DFT results

We ran DFT (r2SCAN) on orthorhombic PtIr4 (Immm) and found that its mean net atomic charge of Ir from Bader analysis is 0.03 e and its mean net atomic charge of Pt from Bader analysis is -0.14 e. We ran r2SCAN+rVV10 on tetragonal HgSb2 (I4122) and found that its magnetic moment per atom is 0.00 μB/atom. When orthorhombic PtIr3V2 (Cmmm) is calculated with DFT (r2SCAN), the elastic constant C11 is 463 GPa, the elastic constant C12 is 223 GPa, the elastic constant C13 is 229 GPa, the elastic constant C22 is 478 GPa, the elastic constant C23 is 212 GPa and the elastic constant C33 is 473 GPa. When conduction electrons in orthorhombic Cd2HgO3 (Imm2) is calculated with r2SCAN+SOC (remark: The undoped crystal's own electrons and holes change the coefficient by 10 μV/K or more up to 10¹⁹ per cm³ at 300 K, up to 10¹⁹ at 600 K and up to 10²⁰ at 900 K, and the second set's often at heavier doping and lower temperature too. Those values hang on the gap, and on giving electrons and holes the same relaxation time. r2SCAN usually makes a gap too narrow. HSE06 gives these bands a gap of 0.29 eV), the S (600 K, doping 1e+18 cm⁻³) is -65 μV/K, the S (600 K, doping 1e+19 cm⁻³) is -74 μV/K and the S (600 K, doping 1e+20 cm⁻³) is -81 μV/K. When monoclinic WTi3B4 (Pm) is calculated with DFT (r2SCAN), the lightness in the CIE L*a*b* color space is 76, the CIELAB a* (+ red, − green) is -1, the CIELAB yellow-blue coordinate b* is 2 and the chroma in the CIE L*a*b* colour space is 2. We ran DFT (r2SCAN) on orthorhombic Pd5Y3 (Cmcm) and found that its elastic constant C44 is 11.5 GPa, its elastic constant C55 is 30.2 GPa and its elastic constant C66 is 27.9 GPa. When BaSrAg2O4 (I4/mmm) is calculated with DFT (r2SCAN), the ε′(633 nm) is 0.01 and the imaginary permittivity ε″ at 633 nm is 1.1. We ran r2SCAN+rVV10 on the tetragonal SnF4 (001)/tetragonal Bi2O2Se (103) interface and found that its work of separation (WoS) is 0.369 J/m², its shortest interatomic distance across the interface is 2.69 Å and its dipole-induced potential shift at the interface is 1.85 eV. We ran DFT (r2SCAN) on the (11-3) facet of monoclinic BiGdSr2O6 (P21/c) and found that its surface energy σ is 1.15 J/m². When monoclinic Co2Fe3Ti2 (Cm) is calculated with DFT (PBEsol) (remark: doubtful), the magnetic moment per atom is 1.09 μB/atom. When Ba2SiP4 (I-42d) is calculated with r2SCAN+rVV10, the calculated VBM–CBM gap is 1.08 eV. When orthorhombic LiNaTe (Pnma) is calculated with TPSS (remark: doubtful: it includes the strain energy of another functional's geometry), the heat of formation is -1.07 eV per atom. We ran DFT (r2SCAN) on monoclinic Mg2Te2O7 (Cm) (remark: elastically unstable) and found that its elastic constant C46 is 21.1 GPa. We ran SevenNet-l3i5 (machine-learned potential) on monoclinic PtNi3Ti (Cm) and found that its transverse sound velocity vt of the polycrystalline aggregate is 2.290 km s⁻¹ and its elastic Debye temperature θD is 329.8 K. When the hexagonal Zr (0001)/trigonal BaMg2Bi2 (0001) interface is calculated with r2SCAN+rVV10 (remark: this method failed a lab check: work of separation), the work of separation (WoS) is 1.64 J/m². We ran DFT (PBEsol) on the (100) facet of monoclinic Sc6CP2 (P21/c) and found that its electron work function is 2.91 eV. We ran r2SCAN+U on tetragonal PaFeCoO6 (P42nm) and found that its atomic volume is 11.5 Å³/atom. When trigonal HfPtS4 (P-3m1) is calculated with r2SCAN+rVV10, the calculated smallest valence-to-conduction band separation at the same k-point is 1.58 eV. When MoWPt4Co2 (C2/m) (2 + 2 superlattice) is calculated with DFT (PBEsol), the average distance from Mo to its 12 nearest neighbors is 2.688 Å and the average distance from W to its 12 nearest neighbors is 2.684 Å. When monoclinic Sc2GeO5 (C2/c) (uniaxial strain ε = -1% along [010]) is calculated with hybrid DFT (HSE06), the calculated VBM–CBM gap is 6.22 eV. We ran r2SCAN+rVV10 on tetragonal ordered Ta2Se0.5S0.5 (P4mm) and found that its electronic DOS at the Fermi energy is 0.59 per eV per atom. When orthorhombic CuPd14As (Amm2) is calculated with DFT (r2SCAN), the maximum ρλ over the transport axes is 15.4 ×10⁻¹⁶ Ω m². We ran DFT (r2SCAN) on orthorhombic sodium tetrathiotantalate (Na3TaS4) (Fdd2) and found that its energy above the convex hull is 0.0 meV/atom, its cohesive energy (E_coh) is 4.23 eV per atom, its mass density is 3.29 g/cm^3 and its SOC-corrected formation energy is -1.354 eV per atom. When Sr3CaBi6 (C2) is calculated with MACE-MPA-0 (machine-learned potential), the transverse sound velocity vt of the polycrystalline aggregate is 1.441 km s⁻¹ and the elastic Debye temperature θD is 145.4 K.